First-principles data

hafnium sulfide (HfS<sub>3</sub>) (space group P2<sub>1</sub>/m) / r²SCAN+rVV10 / unit cell volume: 162.6 Å³ / number of atoms in the cell: 8
C₁₂H₈AgN₅O₃ (space group C2) / r²SCAN+D3(BJ)-ATM / unit cell volume: 624.0 Å³ / number of formula units Z: 2
Rb<sub>3</sub>KMg<sub>2</sub>Pb<sub>2</sub> intermetallic (space group Pm) / r2SCAN / unit cell volume (8 atoms): 345.5 Å³
magnesium hafnium titanium nitride (Mg<sub>2</sub>HfTiN<sub>4</sub>) (space group C2/c) / r²SCAN+rVV10 / unit cell volume: 334.7 Å³ / number of formula units Z: 4
Sc4PtBi2 (space group I4/mcm) / r2SCAN / unit cell volume: 688.8 Å³ / number of atoms in the cell: 28
In4NP3 (space group Amm2) / HSE06 / unit cell volume (Z = 2): 365.7 Å³ / volume per atom: 22.86 Å³
rubidium lithium neptunium chloride (Rb<sub>2</sub>LiNpCl<sub>6</sub>) (space group C2/m) / r²SCAN+U / unit cell volume: 582.8 Å³ / number of formula units Z: 2
Au<sub>4</sub>GeMg<sub>2</sub>S<sub>6</sub>Se<sub>2</sub>Si (space group Cm) / r2SCAN / unit cell volume: 726.7 Å³ / number of formula units Z: 2
CuGa<sub>3</sub>P<sub>2</sub>Te<sub>2</sub> (space group P-4m2) / HISS / unit cell volume: 186.7 Å³ / number of atoms in the cell: 8
ZrAuSn intermetallic (space group P-6m2) / PBEsol / unit cell volume: 120.8 Å³ / number of atoms in the cell: 6
chromium germanide (Cr<sub>5</sub>Ge<sub>3</sub>) (space group I4/mcm) / r²SCAN+D3 / unit cell volume: 458.2 Å³ / number of atoms in the cell: 32
ScAgPdIn (space group F-43m) / r²SCAN+rVV10 / unit cell volume (16 atoms): 287.7 Å³
copper manganese selenide (CuMnSe<sub>2</sub>) (space group P1) / r2SCAN / unit cell volume (8 atoms): 161.5 Å³
InGaAl₂Se₆ (space group R3) / MACE-MPA-0 (machine-learned potential) / unit cell volume (hexagonal axes, 30 atoms): 678.7 Å³
InSb<sub>2</sub>Se (space group P-1) / PBEsol / unit cell volume: 250.3 Å³ / number of atoms in the cell: 8 / volume per atom: 31.29 Å³
L12 CrPt3 (space group Pm-3m) / r²SCAN+D4 / unit cell volume (Z = 1): 58.80 Å³